Task: estimate the r²SCAN result for BiCdIn2O6 (R3).
Answer: unit-cell volume (hexagonal axes) 409.8 Å³ and number of formula units Z 3

Task: estimate the GFN1-xTB (tight binding) result for In2GaAlP4 (I-4).
Answer: unit-cell volume (16 atoms) 381.2 Å³ and volume per atom 23.82 Å³

Task: estimate the HSE result for Ba2SrS3 (Immm).
Answer: unit-cell volume (12 atoms) 373.3 Å³ and volume per atom 31.11 Å³

Q: What does r²SCAN give for LaPd2SbP (P4/nmm)?
A: The unit-cell volume (10 atoms) is 205.3 Å³ and the volume per atom is 20.53 Å³.

Task: estimate the r²SCAN result for Zn2Be3Si5N10 (I-4).
Answer: unit-cell volume 727.2 Å³ and number of formula units Z 4

Task: estimate the HSE result for HfNi4Zn2Ge (P4/mmm).
Answer: unit-cell volume 103.1 Å³, number of formula units Z 1 and volume per atom 12.89 Å³

Q: What does rev-vdW-DF2 give for Pt2Te3 (P-3m1)?
A: The unit-cell volume is 285.3 Å³ and the number of atoms in the cell is 10.

Q: What does PET-OMat-S (machine-learned potential) give for Y3Sb2Te (P-3m1)?
A: The unit-cell volume is 178.8 Å³ and the number of formula units Z is 1.